First-principles data

CaMn$_{4}$C$_{3}$ in P4/mmm, double counting: fixed, bands: pbesol, kelvin: 600 | PBEsol+DMFT at 600 K with a fixed double counting | smaller of the magnetic-ion shares of the valence and conduction band edge states in DMFT, taken as 0 when no gap exists or a wide band sets it: 0.00 %
CrMnB2 in Amm2, j: 0.38, double counting: fixed, bands: r2scan, kelvin: 600 | r2SCAN+DMFT at 600 K with J = 0.38 eV and a fixed double counting | smaller of the magnetic-ion shares of the valence and conduction band edge states in DMFT, taken as 0 when no gap exists or a wide band sets it: 0.00 %
LuYCo2C2 in Pmmm | PBEsol+DMFT at 600 K with a fixed double counting | smaller of the magnetic-ion shares of the valence and conduction band edge states in DMFT, taken as 0 when no gap exists or a wide band sets it: 0.00 %
NaMn$_{3}$Se$_{6}$ in P-3m1 | r2SCAN+DMFT at 600 K with a fixed double counting | smaller of the magnetic-ion shares of the valence and conduction band edge states in DMFT, taken as 0 when no gap exists or a wide band sets it: 0.00 %
Ti$_{3}$VN$_{4}$ in Pm-3m, double counting: fixed, bands: pbesol, kelvin: 600 | PBEsol+DMFT at 600 K with a fixed double counting | smaller of the magnetic-ion shares of the valence and conduction band edge states in DMFT, taken as 0 when no gap exists or a wide band sets it: 0.00 %
HfCoSn in P-62m | PBEsol+DMFT at 600 K with a fixed double counting | smaller of the magnetic-ion shares of the valence and conduction band edge states in DMFT, taken as 0 when no gap exists or a wide band sets it: 0.00 %
MgMnAl in Imma, double counting: fixed, bands: r2scan, kelvin: 600 | r2SCAN+DMFT at 600 K with a fixed double counting | smaller of the magnetic-ion shares of the valence and conduction band edge states in DMFT, taken as 0 when no gap exists or a wide band sets it: 0.00 % | DMFT lasting moment m averaged over the Mn sites: 2.60 Bohr magnetons
hexagonal Co$_{2}$Ge in P6$_{3}$/mmc, j: 0.0, double counting: fixed, bands: pbesol, kelvin: 600 | PBEsol+DMFT at 600 K with J = 0 eV and a fixed double counting | smaller of the magnetic-ion shares of the valence and conduction band edge states in DMFT, taken as 0 when no gap exists or a wide band sets it: 0.00 %
Y$_{2}$RuGe$_{2}$ in C2/m, u: 4.0, double counting: fixed, bands: r2scan, kelvin: 600 | r2SCAN+DMFT at 600 K with U = 4 eV and a fixed double counting | smaller of the magnetic-ion shares of the valence and conduction band edge states in DMFT, taken as 0 when no gap exists or a wide band sets it: 0.00 %
Mn$_{6}$Co$_{5}$Ga in Cmmm | PBEsol+DMFT at 600 K with a fixed double counting | smaller of the magnetic-ion shares of the valence and conduction band edge states in DMFT, taken as 0 when no gap exists or a wide band sets it: 0.00 % | DMFT lasting moment m averaged over the Mn sites: 3.30 Bohr magnetons
V2Mn2C3 in R-3m, double counting: fixed, bands: r2scan, kelvin: 600 | r2SCAN+DMFT at 600 K with a fixed double counting | smaller of the magnetic-ion shares of the valence and conduction band edge states in DMFT, taken as 0 when no gap exists or a wide band sets it: 0.00 %
Fe$_{3}$Co$_{4}$Al in P4/mbm, double counting: fixed, kelvin: 600 | PBEsol+DMFT at 600 K with a fixed double counting | smaller of the magnetic-ion shares of the valence and conduction band edge states in DMFT, taken as 0 when no gap exists or a wide band sets it: 0.00 %
FePd$_{2}$Cd in P4/mmm, double counting: fixed, bands: r2scan, kelvin: 600 | r2SCAN+DMFT at 600 K with a fixed double counting | smaller of the magnetic-ion shares of the valence and conduction band edge states in DMFT, taken as 0 when no gap exists or a wide band sets it: 0.00 % | DMFT lasting moment m averaged over the Fe sites: 2.86 Bohr magnetons
Cr2CoP3 in Pnma, double counting: fixed, bands: pbesol, kelvin: 600 | PBEsol+DMFT at 600 K with a fixed double counting | smaller of the magnetic-ion shares of the valence and conduction band edge states in DMFT, taken as 0 when no gap exists or a wide band sets it: 0.00 %
Co$_{2}$Mo$_{5}$N$_{8}$ in P2/m, double counting: fixed, bands: r2scan, kelvin: 600 | r2SCAN+DMFT at 600 K with a fixed double counting | smaller of the magnetic-ion shares of the valence and conduction band edge states in DMFT, taken as 0 when no gap exists or a wide band sets it: 0.00 %
KBa$_{3}$Sr$_{4}$Ta$_{2}$V$_{6}$O$_{24}$ in R-3m, double counting: following, bands: r2scan, kelvin: 600 | r2SCAN+DMFT at 600 K | smaller of the magnetic-ion shares of the valence and conduction band edge states in DMFT, taken as 0 when no gap exists or a wide band sets it: 0.00 %
TiTaMn$_{2}$ in Fm-3m, double counting: fixed, bands: r2scan, kelvin: 600 | r2SCAN+DMFT at 600 K with a fixed double counting | smaller of the magnetic-ion shares of the valence and conduction band edge states in DMFT, taken as 0 when no gap exists or a wide band sets it: 0.00 %
Hf3TiC4 in Pm-3m | r2SCAN+DMFT at 600 K with a fixed double counting | smaller of the magnetic-ion shares of the valence and conduction band edge states in DMFT, taken as 0 when no gap exists or a wide band sets it: 0.00 %
Fe3Co in P-6m2 | PBEsol+DMFT at 600 K with a fixed double counting | smaller of the magnetic-ion shares of the valence and conduction band edge states in DMFT, taken as 0 when no gap exists or a wide band sets it: 0.00 %
Y$_{3}$MnFe$_{2}$C$_{6}$ in Amm2, double counting: fixed, bands: r2scan, kelvin: 600 | r2SCAN+DMFT at 600 K with a fixed double counting | smaller of the magnetic-ion shares of the valence and conduction band edge states in DMFT, taken as 0 when no gap exists or a wide band sets it: 0.00 %
Ti$_{4}$Fe$_{3}$Rh in P4/mmm | r2SCAN+DMFT at 600 K with a fixed double counting | smaller of the magnetic-ion shares of the valence and conduction band edge states in DMFT, taken as 0 when no gap exists or a wide band sets it: 0.00 %
Ti6C5 in C2/m | r2SCAN+DMFT at 600 K with a fixed double counting | smaller of the magnetic-ion shares of the valence and conduction band edge states in DMFT, taken as 0 when no gap exists or a wide band sets it: 0.00 %
Ca$_{3}$LaCo$_{4}$N$_{4}$ in P-42m, double counting: following, bands: r2scan, kelvin: 600 | r2SCAN+DMFT at 600 K | smaller of the magnetic-ion shares of the valence and conduction band edge states in DMFT, taken as 0 when no gap exists or a wide band sets it: 0.00 %
Mn$_{2}$FeAl in Imm2 | PBEsol+DMFT at 600 K with a fixed double counting | smaller of the magnetic-ion shares of the valence and conduction band edge states in DMFT, taken as 0 when no gap exists or a wide band sets it: 0.00 %